DFT results

NbAgCs2S4 in Fddd, No. 70 by r2SCAN+rVV10 → G 7.8 GPa, Young's modulus 20.5 GPa, Poisson's coefficient ν 0.32, crystallographic density Dx 3.89 g/cm³, modulus of hydrostatic compression 17.9 GPa, Ranganathan–Ostoja-Starzewski anisotropy index 3.3
SrNiSn2Ge in I4mm, neutral Sr vacancy, 25-atom cell, from the pure elements by AM05 (remark: doubtful: it includes the strain energy of another functional's geometry) → defect formation energy 3.23 eV
Ag6ZnAl2 in C2/c by r2SCAN meta-GGA → number of 4d electrons per silver atom in filled states 9.8, DOS-weighted average of E − EF over occupied Ag 4d states -5.52 eV, number of 3d electrons per zinc atom in filled states 10, DOS-weighted average of E − EF over occupied Zn 3d states -7.86 eV, number of 3p electrons per aluminum atom in filled states 2.6, DOS-weighted average of E − EF over occupied Al 3p states -3.77 eV
AlZn2Au4Ca in R-3m, No. 166 by r2SCAN meta-GGA → Zn quadrupolar coupling magnitude 13.2 MHz, highest Zn NQR frequency 3.96 MHz, electric field gradient Vzz at Al 0.65 ×10²¹ V/m², aluminum electric field gradient (EFG) asymmetry parameter 0.00, Al quadrupolar coupling magnitude 2.31 MHz, highest Al NQR frequency 0.693 MHz
AuCa3Si3 in C2/m, No. 12 by r2SCAN meta-GGA → formation energy per atom -0.67 eV/atom
AlIn5N4Sb2 in P3m1, No. 156 by r2SCAN meta-GGA → mean density of states in a window of roughly ±0.4 eV centred on EF 0.231 states/eV per atom
C17H11LaO11 in P-1, No. 2 by r2SCAN+rVV10 → pressure derivative of the band gap -42.9 meV/GPa, computed hydrostatic deformation potential of the gap (dE_g/dlnV) 0.71 eV, computed direct band gap deformation potential ∂Eg,dir/∂ln V 0.57 eV, modulus of hydrostatic compression 16.4 GPa
BaLiGe2 in Pnma, No. 62 by r2SCAN meta-GGA → bulk modulus K 39 GPa